Ba2AuSe [Cmcm] by HSE06 → calculated band gap 0.0 eV
KGaTa4Te4 [Immm] by r²SCAN+rVV10 → formation energy per atom -0.6 eV/atom
a-Al₁₉.₂Ba₁₅.₉Hf₆.₇O₅₈.₂ by r²SCAN+rVV10 (remark: a learned potential made the glass) → κ_min (Cahill-Pohl, 300 K) 0.74 W/m-K, Cahill-Pohl minimum thermal conductivity at high temperature 0.80 W/m-K, longitudinal speed of sound 4.37 km s⁻¹, transverse speed of sound 2.34 km s⁻¹
Cs2AgNp3S8 [P1] by r²SCAN+rVV10 → net magnetization 0.6 μ_B/atom
ReWVSe₃S₃ [P6₃] by r²SCAN+rVV10 → shear modulus of elasticity 30 GPa, elastic modulus (E) 75 GPa
Cs2KRbTe2 [P-4m2] by r²SCAN (remark: doubtful) → mh* (harmonic average over directions) 2.213 m_0
Cu2ScCrO4 [P-3m1], at 300 K by r²SCAN+U → cubic anharmonicity of the forces at classical thermal amplitudes as a percentage of the harmonic term 17, four-phonon scattering as a percentage of all scattering of heat-carrying phonons 13, Wigner coherence term as a percentage of total κL 1
Sn₂PdSc [P4/mmm] by r²SCAN → Sc 3d projected DOS at the Fermi level (states/eV per Sc atom) 0.74, Pd 4d projected DOS at the Fermi level (states/eV per Pd atom) 0.27, Sn 5s projected DOS at the Fermi level (states/eV per Sn atom) 0.062, Sn 5p projected DOS at the Fermi level (states/eV per Sn atom) 0.30
WSeTe/MoₓW₁₋ₓSe₂ (x = 0.5) heterobilayer by r²SCAN+rVV10 → Eb 17.7 meV/Å^2, d_int 3.75 Å, interfacial dipole -0.0938 eV
cubic magnesium aluminate (111)/rhombohedral magnesium titanate (011̄2) interface by r²SCAN+rVV10 → W_sep 2.72 J/m^2, shortest distance across the interface 1.85 Å, interfacial dipole -2.27 eV
GaAlAu₄Mg₂Ca₂ [C222] by PBEsol → lowest q = 0 optical phonon frequency ν_opt (minus sign if imaginary) 42.48 cm-1
Tl₂ICl [R3m] by r²SCAN shifted to the HSE06 gap with spin–orbit coupling → calculated optical absorption onset relative to Eg 0.33 eV, absorption threshold for vertical transitions at α = 10 μm⁻¹ 3.14 eV, direct-transition absorption coefficient α(589 nm) 0.00 per μm, theoretical maximum power conversion efficiency of a 0.5 μm thick solar cell from direct absorption 8.5 %